We ran GGA-PBEsol on cubic V3Co (Pm-3n, #223) and found that its unit cell volume is 96.70 Å³ and its number of atoms in the cell is 8.